With r2SCAN meta-GGA, we obtain for ν-DyBO3 (P-1) a volume of the conventional unit cell of 220.6 Å³ and a number of atoms in the cell of 20.
Calculations on Ag<sub>6</sub>Si (C2/m, #12) with HISS yield a unit cell volume (14 atoms) of 240.8 Å³.
With r2SCAN meta-GGA, we obtain for SrB<sub>5</sub>C<sub>2</sub>N<sub>2</sub>H<sub>3</sub> (Cmc2<sub>1</sub>, #36) a volume of the unit cell (52 atoms) of 489.3 Å³ and a volume per atom of 9.410 Å³.
With r2SCAN meta-GGA, we obtain for Sr<sub>6</sub>RhGa<sub>2</sub> (P-62m, #189) a cell volume of 307.3 Å³ and a number of formula units Z of 1.
With HSE06 hybrid DFT, we obtain for PbBi2HfO6 (R3) a unit cell volume (hexagonal axes, Z = 3) of 475.6 Å³.
With HSE06 hybrid DFT, we obtain for 1T-zirconium disulfide a unit cell volume of 77.25 Å³, a number of atoms in the cell of 3 and a volume per atom of 25.75 Å³.
With HISS, we obtain for LiFeI<sub>4</sub> (I-4, #82) (remark: not the ground state) a cell volume V (Z = 2) of 504.7 Å³ and a volume per atom of 42.06 Å³.
Calculations on lanthanum monosilicide (LaSi) (Cmcm, #63) with DFT (PBEsol) yield a volume of the unit cell of 394.2 Å³ and a number of formula units Z of 8.
Calculations on Ru<sub>2</sub>RhCo<sub>2</sub>Al<sub>5</sub> (Pm, #6) with DFT (PBEsol) yield a cell volume V (10 atoms) of 124.6 Å³.
Calculations on SnCl4 (I-42m) with rVV10 yield a volume of the conventional unit cell (10 atoms) of 295.0 Å³.
Calculations on ordered Ge<sub>0.75</sub>Si<sub>0.25</sub> (R3m, #160) with Tersoff (force field) yield a unit cell volume (hexagonal axes, 12 atoms) of 263.2 Å³.
Calculations on InSbSe (Cm, #8) with rev-vdW-DF2 yield a unit-cell volume of 403.8 Å³, a number of formula units Z of 4 and a volume per atom of 33.65 Å³.
Calculations on Mg<sub>2</sub>In<sub>2</sub>Bi<sub>3</sub> (P-1, #2) with r2SCAN+rVV10 yield a cell volume V of 203.6 Å³ and a number of formula units Z of 1.
With DFT (PBEsol), we obtain for Mg2SnSiN4 (I-4) a conventional cell volume of 195.3 Å³ and a number of formula units Z of 2.
With GFN1-xTB (tight binding), we obtain for GaB<sub>3</sub>As<sub>4</sub> (Pmm2, #25) a unit-cell volume of 123.5 Å³ and a number of formula units Z of 1.
With DFT (PBEsol), we obtain for Al<sub>4</sub>SiGeS<sub>10</sub> (P1, #1) a unit cell volume of 376.3 Å³ and a number of formula units Z of 1.
With r2SCAN+rVV10, we obtain for MgScS<sub>2</sub> (Fd-3m, #227) a unit cell volume (Z = 16) of 1119 Å³.
With r2SCAN meta-GGA, we obtain for Sc6Sn2As (P-62m) a unit cell volume of 201.4 Å³, a number of atoms in the cell of 9 and a volume per atom of 22.38 Å³.
Calculations on Dy<sub>3</sub>Sc<sub>2</sub>Ga<sub>3</sub>O<sub>12</sub> (Ia-3d, #230) with r2SCAN meta-GGA yield a volume of the conventional unit cell (Z = 8) of 1936 Å³.
With DFT (PBEsol), we obtain for tin (Sn) (Fm-3m, #225) a unit cell volume (4 atoms) of 106.4 Å³.
With DFT-LDA, we obtain for manganese(II) bromide (MnBr<sub>2</sub>) (C2/m, #12) a volume of the unit cell of 146.7 Å³ and a number of formula units Z of 2.
With DFT (PBEsol), we obtain for ordered Zn<sub>0.2</sub>Hg<sub>0.8</sub>Se (I-4m2, #119) a unit cell volume (20 atoms) of 548.7 Å³ and a volume per atom of 27.44 Å³.
Calculations on ordered SnS<sub>1.75</sub>Se<sub>0.25</sub> (R3m, #160) with PET-MAD-S 1.6 (machine-learned potential) yield a conventional cell volume (hexagonal axes, 36 atoms) of 864.4 Å³ and a volume per atom of 24.01 Å³.
Calculations on Cd2Hg3S5 (R3m) with HSE06 hybrid DFT yield a unit cell volume (hexagonal axes) of 775.9 Å³, a number of atoms in the cell of 30 and a volume per atom of 25.86 Å³.